Computed values

Compound, Space group, Method, Remark, Formation energy [eV/atom], experimental value
spinel CdCr2Se4, Fd-3m, rev-vdW-DF2, -, -0.53, -
orthorhombic Al1 As1 O3, No. 62, HSE06+D3, -, -1.99, -
orthorhombic F2 H1 Na3, No. 71, DFT (PBEsol), -, -1.88, -
cubic O12 Sc2 W3, No. 198, DFT (r2SCAN), -, -2.79, O12 Sc2 W3 (Pbcn): formation enthalpy = -4657 kJ/mol
tetragonal Al5 Rh1 Ti1, No. 123, DFT (r2SCAN), -, -0.61, -
rhombohedral Au2 Ga1 Ru1 Sc4, No. 166, r2SCAN+rVV10, -, -0.76, -
Na2CdSnCl6, R3, DFT (PBEsol), -, -1.39, -
CdGaAlS4, I-4, r2SCAN+rVV10, -, -1.00, -
cubic B12 U1, No. 225, DFT (r2SCAN), -, -0.28, formation enthalpy = -103.5 kcal/mol (298 K)
trigonal Bi1 Ni2 Se3, No. 164, DFT (r2SCAN), -, -0.30, -
Ba3Al2GeSi, C2/c, DFT (PBEsol), -, -0.44, -
Ca3C3Te, P-6m2, r2SCAN+rVV10, -, -0.64, -
MgTe, I-43m, r2SCAN+rVV10, -, -0.87, MgTe (phase not stated): formation enthalpy = -50 kcal/mol (298 K)
monoclinic Se4 Te2 Ti3, No. 12, r2SCAN+D3(BJ), -, -1.15, -
orthorhombic F5 Fe1 In1, No. 71, r2SCAN+U, -, -2.61, -
Nb4Rh17Te4, Amm2, DFT (r2SCAN), -, -0.51, -
Ti5Sn, Cmmm, DFT (r2SCAN), -, -0.21, -
Pd6CuAs, I4/mmm, hybrid DFT (HSE06), doubtful: it includes the strain energy of another functional's geometry, -0.31, -
rhombohedral Ce1 Na1 S1 Te1, No. 160, r2SCAN+rVV10, -, -1.79, -
triclinic C₉H₁₂LiNO₃, No. 2, r2SCAN+rVV10, -, -0.39, -
orthorhombic In1 S3 Y1, No. 40, r2SCAN+rVV10, -, -1.53, -
Pb4SiGe3, P3m1, DFT (r2SCAN), -, 0.27, -
cubic Au1 Cl3 Cs3 Rb1, No. 221, DFT (r2SCAN), -, -1.73, -
orthorhombic Ge6 Nb1 Ti2, No. 21, DFT (r2SCAN), -, -0.37, -